compound, symmetry, theory, result
matlockite-type BaClF, P4/nmm, r2SCAN, NN Ba–F separation 2.65 Å; NN Ba–Cl separation 3.23 Å
orthorhombic Sn3InSr, Pnma, r2SCAN, nearest-neighbour Sn–Sn distance 2.93 Å; NN In–Sn separation 3.08 Å; NN Sr–Sn separation 3.56 Å
orthorhombic Zn5Ni5Ca2, Pmmm, r2SCAN, NN Ni–Zn separation 2.44 Å; nearest-neighbour Zn–Zn distance 2.52 Å; NN Ca–Zn separation 2.85 Å
monoclinic C12H10N4O2, C2/c, r2SCAN+rVV10, NN H–N separation 1.02 Å; NN C–H separation 1.08 Å; NN C–O separation 1.23 Å; NN C–N separation 1.33 Å
monoclinic Ca2Sr3Ba4, C2/m, r2SCAN, nearest-neighbour Ca–Ca distance 3.95 Å; NN Sr–Ca separation 4.12 Å; nearest-neighbour Ba–Ba distance 4.13 Å; nearest-neighbour Sr–Sr distance 4.13 Å; NN Ba–Ca separation 4.15 Å
orthorhombic Pt4Fe3Mo, Pmma, r2SCAN, NN Fe–Pt separation 2.67 Å; nearest-neighbour Pt–Pt distance 2.69 Å; NN Mo–Pt separation 2.71 Å
orthorhombic CrCa5N5, Pbcm, r2SCAN, NN Cr–N separation 1.77 Å; NN Ca–N separation 2.37 Å
rhombohedral Mn2La5B6, R-3m, r2SCAN, nearest-neighbour B–B distance 1.83 Å; NN Mn–B separation 2.21 Å; NN La–B separation 2.81 Å; NN La–Mn separation 3.19 Å
tetragonal RuAcAsH, P4/nmm, r2SCAN, NN Ru–As separation 2.46 Å; NN Ac–H separation 2.58 Å
monoclinic SnY5S5, C2/m, r2SCAN+rVV10, NN Y–S separation 2.73 Å; NN Y–Sn separation 2.83 Å
cubic InAuHf, F-43m, r2SCAN, NN Au–In separation 2.78 Å; NN Hf–Au separation 2.78 Å
hexagonal Be4AgSbO7, P63mc, r2SCAN, NN Be–O separation 1.64 Å; NN Sb–O separation 1.98 Å; NN Ag–O separation 2.72 Å